Compound & Symmetry & Method & abs. cross section per particle volume (small sphere in water, 400–700 nm) [μm²/μm³] & abs. cross section per particle volume (small sphere in water, 700–1350 nm) [μm²/μm³] \\
\hline
tetragonal HfZrMnRu & P4mm & DFT-r2SCAN & 13 & 6.0 \\
orthorhombic Cr$_{3}$Mn & Immm & DFT-r2SCAN & 9.4 & 6.5 \\
monoclinic Ca$_{3}$Mg$_{2}$Sn$_{4}$ & C2/m & DFT-r2SCAN & 10 & 2.9 \\
cubic MgTiPdZn & F-43m & DFT-r2SCAN & 19 & 5.5 \\